Compound & Symmetry & Theory & Result \\
\hline
SrAlPuO$_{6}$ & P$\bar{3}$1c, trigonal & r2SCAN+U & Al quadrupolar coupling constant C$_{Q}$ (absolute value) 0.614 MHz; highest zero-field quadrupole resonance frequency of the Al nuclei 0.184 MHz; principal EFG component V$_{zz}$ at the O site 4.95 ×10²¹ V/m²; EFG asymmetry parameter η at the O site 0.45; O quadrupolar coupling constant C$_{Q}$ (absolute value) 3.07 MHz; highest zero-field quadrupole resonance frequency of the O nuclei 0.887 MHz \\
Ba$_{2}$MgSi$_{2}$O$_{7}$ & P$\bar{4}$2$_{1}$m, tetragonal & DFT-r2SCAN & Mg quadrupolar coupling constant C$_{Q}$ (absolute value) 10.1 MHz; highest zero-field quadrupole resonance frequency of the Mg nuclei 3.03 MHz; principal EFG component V$_{zz}$ at the Si site 3.43 ×10²¹ V/m²; EFG asymmetry parameter η at the Si site 0.61 \\
TaVO$_{4}$ & C2/m, monoclinic & r2SCAN+U & V quadrupolar coupling constant C$_{Q}$ (absolute value) 9.64 MHz; highest zero-field quadrupole resonance frequency of the V nuclei 2.04 MHz \\
Ca$_{4}$CrCo$_{2}$C$_{5}$ & C2/m, monoclinic & DFT-r2SCAN & Co quadrupolar coupling constant C$_{Q}$ (absolute value) 82.3 MHz; highest zero-field quadrupole resonance frequency of the Co nuclei 17.6 MHz \\
Zn$_{2}$CoF$_{6}$ & C2/c, monoclinic & r2SCAN+U & Co quadrupolar coupling constant C$_{Q}$ (absolute value) 87.0 MHz; highest zero-field quadrupole resonance frequency of the Co nuclei 18.1 MHz \\
ScCrP & P$\bar{6}$2m, hexagonal & DFT-r2SCAN & Cr quadrupolar coupling constant C$_{Q}$ (absolute value) 7.38 MHz; highest zero-field quadrupole resonance frequency of the Cr nuclei 3.92 MHz \\
Mg4PdZn2 & R-3m & DFT-r2SCAN & Zn quadrupolar coupling constant C$_{Q}$ (absolute value) 1.17 MHz; highest zero-field quadrupole resonance frequency of the Zn nuclei 0.351 MHz \\
Sc8P3Te3S & R-3m & DFT-r2SCAN & S quadrupolar coupling constant C$_{Q}$ (absolute value) 1.11 MHz; highest zero-field quadrupole resonance frequency of the S nuclei 0.553 MHz \\
C$_{32}$H$_{28}$Cl$_{2}$CuN$_{4}$O$_{2}$ & P$\bar{1}$, triclinic & r2SCAN+rVV10 & O quadrupolar coupling constant C$_{Q}$ (absolute value) 8.54 MHz; highest zero-field quadrupole resonance frequency of the O nuclei 2.55 MHz; principal EFG component V$_{zz}$ at the Cl site 12.9 ×10²¹ V/m²; EFG asymmetry parameter η at the Cl site 0.09; Cl quadrupolar coupling constant C$_{Q}$ (absolute value) 25.4 MHz; highest zero-field quadrupole resonance frequency of the Cl nuclei 12.7 MHz \\
Sc$_{2}$CoRh & P4/mmm, tetragonal & DFT-r2SCAN & Co quadrupolar coupling constant C$_{Q}$ (absolute value) 4.60 MHz; highest zero-field quadrupole resonance frequency of the Co nuclei 0.986 MHz; principal EFG component V$_{zz}$ at the Rh site -0.03 ×10²¹ V/m² \\
ScIrAl & P$\bar{6}$2m, hexagonal & DFT-r2SCAN & Al quadrupolar coupling constant C$_{Q}$ (absolute value) 3.22 MHz; highest zero-field quadrupole resonance frequency of the Al nuclei 0.880 MHz \\
NaMnSi2O6 & C2/c & r2SCAN+U & Mn quadrupolar coupling constant C$_{Q}$ (absolute value) 35.7 MHz; highest zero-field quadrupole resonance frequency of the Mn nuclei 10.7 MHz; principal EFG component V$_{zz}$ at the Si site -3.06 ×10²¹ V/m²; EFG asymmetry parameter η at the Si site 0.28 \\
CsV$_{3}$[BP$_{2}$O$_{8}$(OH)$_{2}$]$_{2}$·2H$_{2}$O & C2/m, monoclinic & r2SCAN+U & B quadrupolar coupling constant C$_{Q}$ (absolute value) 0.144 MHz; highest zero-field quadrupole resonance frequency of the B nuclei 0.072 MHz; principal EFG component V$_{zz}$ at the P site 2.70 ×10²¹ V/m²; EFG asymmetry parameter η at the P site 0.21 \\
MoNiAs2 & P63/mmc & DFT-r2SCAN & Ni quadrupolar coupling constant C$_{Q}$ (absolute value) 5.50 MHz; highest zero-field quadrupole resonance frequency of the Ni nuclei 2.75 MHz; principal EFG component V$_{zz}$ at the As site 2.61 ×10²¹ V/m²; EFG asymmetry parameter η at the As site 0.00; As quadrupolar coupling constant C$_{Q}$ (absolute value) 19.6 MHz; highest zero-field quadrupole resonance frequency of the As nuclei 9.82 MHz \\
PdCrTaO$_{6}$ & P4$_{2}$nm, tetragonal & r2SCAN+U & Ta quadrupolar coupling constant C$_{Q}$ (absolute value) 1123 MHz; highest zero-field quadrupole resonance frequency of the Ta nuclei 231 MHz \\
VMo2Cr3 & Cmmm & DFT-r2SCAN & Mo quadrupolar coupling constant C$_{Q}$ (absolute value) 0.048 MHz; highest zero-field quadrupole resonance frequency of the Mo nuclei 0.013 MHz \\